First-principles data

Compound & Symmetry & Functional & Ratio of the second-greatest to the greatest of the three principal plasma energies & Share of sunlight that a flat surface absorbs [%] & Transmittance of daylight through a film 10 nm thick [%] & Plasmonic quality −ε1/ε2 at 633 nm & Reflectance at 633 nm [%] & Contrast of the reflectance between polarisations at 633 nm [points] \\
\hline
HfTa3N4 & Pm-3m & r2SCAN & 1 & 8 & 35 & 5.03 & 93 & 0 \\